* orthorhombic TlBr: HSE06 hybrid DFT computed band gap 2.69 eV [experiment: TlBr (CsCl type, Pm-3m): band gap = 2.68 eV (indirect)]
* K4IO5 (space group No. 79): HSE06 hybrid DFT computed band gap 1.78 eV
* Sc4Si3 (space group No. 220): HSE06 hybrid DFT computed band gap 0.00 eV
* Ba4Hf3O10 (space group I4/mmm), -3% uniaxial strain along [001]: DFT (PBEsol) computed band gap 3.41 eV
* Ba2SnBiP (space group No. 11): r2SCAN+rVV10 computed band gap 0.00 eV
* HfAuGa (space group No. 216), +3% biaxial strain in the (001) plane: DFT (PBEsol) computed band gap 0.29 eV
* Cs2RbGaF6 (space group Fm-3m): HSE06 hybrid DFT computed band gap 8.50 eV
* Ca2Rh3GaGe4 (space group No. 115): HSE06 hybrid DFT computed band gap 0.00 eV
* YRuGeH (space group P4/nmm): r2SCAN meta-GGA computed band gap 0.00 eV
* LaCuSnS3 (space group No. 11): HSE06 hybrid DFT computed band gap 1.88 eV
* BaTiO3 (space group No. 20): HSE06 hybrid DFT computed band gap 3.60 eV [experiment: BaTiO3 (P4mm): band gap = 3.2 eV (undoped)]
* FrPuSbO6 (space group No. 12): HSE06 hybrid DFT computed band gap 1.88 eV
* Co0.5Ga1.5O3 (space group No. 12), statistically disordered mixed crystal: HSE06 hybrid DFT computed band gap 3.08 eV
* Rh4Sb4SeS3 (space group No. 146), +3% biaxial strain in the (0001) plane, other dimensions held: DFT-LDA computed band gap 0.65 eV
* La3Si2N3O4 (space group I-4m2): HSE06 hybrid DFT computed band gap 2.27 eV
* CuSn(PO4)2 (space group No. 11): r2SCAN+U computed band gap 2.70 eV
* K3AlP2 (space group No. 2): r2SCAN+rVV10 computed band gap 1.03 eV
* Sr3MnSn2O9 (space group P-3m1): HSE06 hybrid DFT computed band gap 2.58 eV
* PbBrI (space group No. 62), (100)-oriented surface, 8.7 Å film: GW (G0W0 from r2SCAN) computed band gap 4.24 eV
* CsLiIn2Br8 (space group No. 155): r2SCAN+rVV10 computed band gap 3.23 eV
* Zr3Rh2PdAlIn2 (space group Amm2): HSE06 hybrid DFT computed band gap 0.00 eV
* SrUN2 (space group R-3m): HSE06 hybrid DFT computed band gap 0.00 eV
* NaNd2CuS4 (space group No. 63): HSE06 hybrid DFT (remark: 4f levels left out) computed band gap 1.78 eV
* SnSe (space group No. 92): HSE06 hybrid DFT computed band gap 0.90 eV [experiment: SnSe (orthorhombic distorted rocksalt): band gap = 0.9 eV]